Computed values

YPt$_{8}$ (space group I4/mmm, tetragonal) was studied in r2SCAN, where its V$_{zz}$(Y) equals -0.50 ×10²¹ V/m² and its quadrupole asymmetry parameter for yttrium equals 0.00.

Within r2SCAN, MnFeZn$_{6}$ (space group P4/mmm, tetragonal) is found to have a heat of formation of -0.06 eV atom⁻¹.

Na$_{2}$Ca$_{3}$Br$_{8}$ (space group C2/m, monoclinic) (calculated at 300 K) was studied in r2SCAN+rVV10, where its 50% thermal conductivity accumulation frequency at 100 nm grain size equals 29 cm^-1 and its 90% thermal conductivity accumulation frequency at 100 nm grain size equals 115 cm^-1.

Within r2SCAN+U, Ba$_{4}$NiO$_{6}$ (space group R-3c, rhombohedral) is found to have a Ba RMS displacement per axis at 0 K of 0.037 Å, a Ni RMS displacement per axis at 0 K of 0.036 Å and an O RMS displacement per axis at 0 K of 0.060 Å.

cubic spinel ZnGa$_{2}$O$_{4}$ (calculated at 600 K) was studied in r2SCAN, where its κ$_{lat}$ equals 10 W/(m·K), its isotopically pure lattice thermal conductivity equals 11 W/(m·K), its lattice thermal conductivity of a polycrystal with 100 nm grains equals 6.0 W/(m·K), its lattice contribution to the thermal diffusivity equals 2.8 mm²/s, its isochoric volumetric heat capacity equals 3.71 MJ/(m³ K) and its C$_{v}$-weighted anharmonic phonon linewidth as % of frequency equals 3.6.

Holes in the valence band of AgCuIn$_{2}$Se$_{4}$ (space group I-42m, tetragonal) was studied in r2SCAN + SOC (remark: The undoped crystal's own electrons and holes change the coefficient by 10 μV/K or more up to 10¹⁹ per cm³ at 300 K, up to 10²⁰ at 600 K and up to 10²⁰ at 900 K, and the second set's often at heavier doping and lower temperature too. Those values, of which some even have their sign reversed, hang on the gap, and on giving electrons and holes the same relaxation time. r2SCAN usually makes a gap too narrow. HSE06 gives these bands a gap of 0.59 eV), where its S (900 K, doping 1e+18 cm⁻³) equals -52 μV K⁻¹, its S (900 K, doping 1e+19 cm⁻³) equals -16 μV K⁻¹, its S (900 K, doping 1e+20 cm⁻³) equals 216 μV K⁻¹ and its S (900 K, doping 1e+21 cm⁻³) equals 152 μV K⁻¹.

I-42d ZnSnP$_{2}$(100) on an I-4 Cu$_{2}$ZnSnS$_{4}$(100) substrate was studied in r2SCAN+rVV10, where its work of separation equals 1.88 J m⁻², its minimum distance across the interface d$_{min}$ equals 2.22 Å and its interface dipole equals -0.133 eV.

Within r2SCAN, Zr$_{6}$AlSn (space group P-6m2, hexagonal) is found to have a second-order elastic constant C$_{11}$ of 137 GPa, a second-order elastic constant C$_{12}$ of 108 GPa, a second-order elastic constant C$_{13}$ of 62.1 GPa, a second-order elastic constant C$_{33}$ of 200 GPa and a second-order elastic constant C$_{44}$ of 47.3 GPa.

TaPd$_{9}$In$_{2}$ (space group P4/mmm, tetragonal) was studied in r2SCAN, where its real part of the dielectric function at 633 nm equals -2.8 and its imaginary permittivity ε″ at 633 nm equals 41.

Within r2SCAN, NiInSn (space group F-43m, cubic) is found to have a second-order elastic constant C$_{11}$ of 164 GPa, a second-order elastic constant C$_{12}$ of 62.5 GPa and a second-order elastic constant C$_{44}$ of 43.1 GPa.

CaCu3 (space group R-3m) was studied in PET-OMat-S (machine-learned potential), where its K$_{0}$ equals 58 GPa.

Within HSE06, Fr₂NaAsO₄ (space group P2₁/m, monoclinic) is found to have a theoretical band gap of 5.09 eV.